| compound | space group | case | method | remark | result | measured |
|---|---|---|---|---|---|---|
| Y2IrSe5 | Cm | - | PET-MAD, harmonic, on a structure that the potential relaxed and DFT didn't | - | upper-to-lower edge frequency ratio of the lowest phonon band gap (machine-learning potential, 1 if no gap) 1; ZPE (MLIP) 27.4 meV per atom; MLIP vibrational entropy S_vib at 298 K 292.8 J/(mol K) | - |
| Cu2Au | Cmcm, no. 63 | - | DFT-r2SCAN | - | energy above the convex hull 5 meV per atom; E_coh 3.78 eV atom⁻¹; density of states at the Fermi energy 0.29 per eV per atom; band value of the electronic specific heat coefficient 2.04 mJ/(mol K²); ρ 13.22 g/cm³; formation energy per atom including spin-orbit coupling -0.053 eV atom⁻¹ | - |
| Mg2CuZn | P4/mmm, no. 123 | - | DFT-r2SCAN | - | energy above the convex hull 83 meV per atom; E_coh 2.27 eV atom⁻¹; density of states at the Fermi energy 0.27 per eV per atom; band value of the electronic specific heat coefficient 2.56 mJ/(mol K²); ρ 4.55 g/cm³ | - |
| D022 titanium trialuminide (TiAl3) | I4/mmm, no. 139 | - | PBEsol+DMFT | - | Sommerfeld constant 4.500 mJ/(mol K²) | - |
| TaMnSi | Pnma | - | DFT-r2SCAN | - | energy above the convex hull 0.0 meV per atom; E_coh 5.86 eV atom⁻¹; density of states at the Fermi energy 0.25 per eV per atom; band value of the electronic specific heat coefficient 1.77 mJ/(mol K²); ρ 10.53 g/cm³; formation energy per atom including spin-orbit coupling -0.581 eV atom⁻¹ | - |
| V5Ni | Cmmm, no. 65 | - | PBEsol+DMFT | - | Sommerfeld constant 22.968 mJ/(mol K²) | - |
| α-yttrium fluorosulfide (YSF) | P4/nmm, no. 129 | - | DFT-r2SCAN | - | Cv (T = 50 K) 10.2 J/(mol K); Cv (T = 100 K) 34.2 J/(mol K); Cv (T = 200 K) 59.1 J/(mol K); Cv (T = 298 K) 66.9 J/(mol K); Cv (T = 600 K) 72.6 J/(mol K); Cv (T = 1000 K) 74.1 J/(mol K) | - |
| MoNiGe | Pnma | - | DFT-r2SCAN | - | energy above the convex hull 43 meV per atom; E_coh 4.90 eV atom⁻¹; density of states at the Fermi energy 0.47 per eV per atom; band value of the electronic specific heat coefficient 3.30 mJ/(mol K²); ρ 9.39 g/cm³ | - |
| LaYMgIn | F-43m | - | DFT-r2SCAN | - | energy above the convex hull 13 meV per atom; E_coh 3.45 eV atom⁻¹; density of states at the Fermi energy 0.71 per eV per atom; band value of the electronic specific heat coefficient 6.68 mJ/(mol K²); ρ 5.28 g/cm³ | - |
| V2PdAuS4 | P312 | -0.5% uniaxial strain along [0001] | PBEsol+DMFT | - | Sommerfeld constant 14.672 mJ/(mol K²) | - |
| SnPbSi2O8 | Cmmm | - | DFT-r2SCAN | - | lowest ω_opt(Γ) (< 0 if imaginary) 89.70 cm^-1; average linear thermal expansion coefficient at 300 K 5.017 ppm/K; thermodynamic Grüneisen parameter γth at 300 K 1.276; isobaric heat capacity at 300 K 208.6 J/(mol K); standard entropy at 298.15 K 180.2 J/(mol K) | - |
| ThRh | Cmcm, no. 63 | - | DFT-r2SCAN | - | energy above the convex hull 0.0 meV per atom; E_coh 6.69 eV atom⁻¹; density of states at the Fermi energy 0.58 per eV per atom; band value of the electronic specific heat coefficient 2.74 mJ/(mol K²); ρ 11.99 g/cm³; formation energy per atom including spin-orbit coupling -1.015 eV atom⁻¹ | formation enthalpy -232.6 kJ/mol (orthorhombic, 298 K) |
| non-crystalline Si–B–Ca–O (20.4 at.% Si, 13.8 at.% B, 2.2 at.% Ca and 63.6 at.% O) | - | - | r2SCAN+rVV10 | a learned potential made the glass; the cells have voids | S_vib at T = 300 K 1.70 k_B per atom; zero-point vibrational energy (ZPVE) 112 meV per atom | - |
| CaHfAsP | R3m, no. 160 | - | DFT-r2SCAN | - | energy above the convex hull 2 meV per atom; E_coh 5.08 eV atom⁻¹; density of states at the Fermi energy 0.11 per eV per atom; band value of the electronic specific heat coefficient 1.00 mJ/(mol K²); ρ 6.17 g/cm³; formation energy per atom including spin-orbit coupling -1.403 eV atom⁻¹ | - |
| Hf3Pd4Bi2Sb2 | I-42m | - | DFT-r2SCAN | - | phonon entropy at 50 K 56 J/(mol K); phonon entropy at 100 K 166 J/(mol K); phonon entropy at 200 K 328 J/(mol K); phonon entropy at 298 K 431 J/(mol K); phonon entropy at 600 K 619 J/(mol K); phonon entropy at 1000 K 759 J/(mol K) | - |
| BaCrNiAs2 | I-4m2, no. 119 | pressure: 12 GPa | PBEsol+DMFT | - | Sommerfeld constant 24.395 mJ/(mol K²) | - |
| Zr2Ti2CoIrSi4 | C222, no. 21 | - | PBEsol+DMFT | - | Sommerfeld constant 26.37 mJ/(mol K²) | - |
| BaCu2As2 | P4/nmm, no. 129 | - | DFT-r2SCAN | - | energy above the convex hull 18 meV per atom; E_coh 3.72 eV atom⁻¹; density of states at the Fermi energy 0.35 per eV per atom; band value of the electronic specific heat coefficient 4.15 mJ/(mol K²); ρ 6.91 g/cm³ | - |
| VTaCSe2 | P3m1, no. 156 | - | PBEsol+DMFT | - | Sommerfeld constant 2.930 mJ/(mol K²) | - |
| Ba7ZnBi2O2 | I4/mmm | - | r2SCAN+rVV10 | - | energy above the convex hull 37 meV per atom; E_coh 3.82 eV atom⁻¹; density of states at the Fermi energy 0.18 per eV per atom; band value of the electronic specific heat coefficient 5.2 mJ/(mol K²); ρ 5.89 g/cm³; formation energy per atom including spin-orbit coupling -1.472 eV atom⁻¹ | - |
| BaPdPtZn | R3m, no. 160 | - | DFT-r2SCAN | - | energy above the convex hull 71 meV per atom; E_coh 4.00 eV atom⁻¹; density of states at the Fermi energy 0.39 per eV per atom; band value of the electronic specific heat coefficient 3.68 mJ/(mol K²); ρ 8.91 g/cm³; formation energy per atom including spin-orbit coupling -0.658 eV atom⁻¹ | - |
| Ag5TeS6 | C2/m, no. 12 | - | DFT-r2SCAN | - | energy above the convex hull 60 meV per atom; E_coh 2.90 eV atom⁻¹; density of states at the Fermi energy 0.57 per eV per atom; band value of the electronic specific heat coefficient 16.2 mJ/(mol K²); ρ 6.14 g/cm³; formation energy per atom including spin-orbit coupling -0.033 eV atom⁻¹ | - |
| NbCoPtAl | F-43m, no. 216 | - | PBEsol+DMFT | - | Sommerfeld constant 38.032 mJ/(mol K²) | - |
| Ta2VMn3 | P63/mmc | - | PBEsol+DMFT | - | Sommerfeld constant 38.202 mJ/(mol K²) | - |
| CoPuO4 | Cmmm, no. 65 | - | r2SCAN+U | - | energy above the convex hull 72 meV per atom; density of states at the Fermi energy 0.20 per eV per atom; band value of the electronic specific heat coefficient 2.82 mJ/(mol K²); ρ 8.37 g/cm³; formation energy per atom including spin-orbit coupling -2.352 eV atom⁻¹ | - |
| TeO3 (tellurium trioxide) | Pnna, no. 52 | - | DFT-r2SCAN | - | Cv (T = 50 K) 8.8 J/(mol K); Cv (T = 100 K) 24.8 J/(mol K); Cv (T = 200 K) 52.4 J/(mol K); Cv (T = 298 K) 70.0 J/(mol K); Cv (T = 600 K) 90.0 J/(mol K); Cv (T = 1000 K) 96.0 J/(mol K) | - |
| non-crystalline GeAsSe (atomic ratio Ge:As:Se = 13:42:45) | - | - | r2SCAN+rVV10 | a learned potential made the glass | S_vib at T = 300 K 4.80 k_B per atom; zero-point vibrational energy (ZPVE) 27.8 meV per atom | - |
| Na2PtO2 | Immm, no. 71 | - | DFT-r2SCAN | - | Cv (T = 50 K) 19.5 J/(mol K); Cv (T = 100 K) 50.5 J/(mol K); Cv (T = 200 K) 86.5 J/(mol K); Cv (T = 298 K) 103.0 J/(mol K); Cv (T = 600 K) 118.5 J/(mol K); Cv (T = 1000 K) 122.5 J/(mol K) | - |
| Mn2Se2S | R-3m | - | r2SCAN+rVV10 | - | energy above the convex hull 55 meV per atom; E_coh 3.88 eV atom⁻¹; density of states at the Fermi energy 0.24 per eV per atom; band value of the electronic specific heat coefficient 2.85 mJ/(mol K²); ρ 5.05 g/cm³ | - |
| B2 cobalt monosilicide (CoSi) | - | - | PBEsol+DMFT | - | Sommerfeld constant 6.692 mJ/(mol K²) | CoSi (P213): Sommerfeld coefficient 1.3 mJ/(mol K²) |
| Mg3Ca | Pm-3m | - | PET-OMAD-S (machine-learned potential) | - | lowest ω_opt(Γ) (< 0 if imaginary) 141.7 cm^-1; average linear thermal expansion coefficient at 300 K 25.51 ppm/K; thermodynamic Grüneisen parameter γth at 300 K 1.496; isobaric heat capacity at 300 K 98.56 J/(mol K); standard entropy at 298.15 K 139.72 J/(mol K) | - |
| TiW2Si6 | C222, no. 21 | - | DFT-r2SCAN | - | energy above the convex hull 30 meV per atom; E_coh 5.76 eV atom⁻¹; density of states at the Fermi energy 0.32 per eV per atom; band value of the electronic specific heat coefficient 6.84 mJ/(mol K²); ρ 7.98 g/cm³; formation energy per atom including spin-orbit coupling -0.345 eV atom⁻¹ | - |